Computed values

Q: What does MACE-MPA-0 (machine-learned potential) give for Ca3 Ga1 N3 (P4/mmm, #123)?
A: The volume of the unit cell (7 atoms) is 115.4 Å³.

Q: What does PBEsol give for Fe1 Ga2 Ir3 (P4/mmm, #123)?
A: The unit cell volume (6 atoms) is 81.04 Å³.

Q: What does LAK give for Mg2 Se1 Te1 (P4/mmm, #123)?
A: The cell volume is 96.23 Å³, the number of formula units Z is 1 and the volume per atom is 24.06 Å³.

Q: What does PET-OMat-S (machine-learned potential) give for Fe1 In1 Ir1 Zr1 (F-43m, #216)?
A: The unit cell volume (16 atoms) is 265.7 Å³.